Simulation summary

Compound & Symmetry & Method & Result \\
\hline
rhombohedral CdB$_2$SiO$_6$ & R-3, no. 148 & MACE-MPA-0 (machine-learned potential) & cell volume V (hexagonal axes, Z = 3) 283.5 Å³ \\
NaCl-type indium(III) arsenide & - & CHGNet 0.3.0 (machine-learned potential) & unit cell volume (Z = 4) 189.1 Å³ \\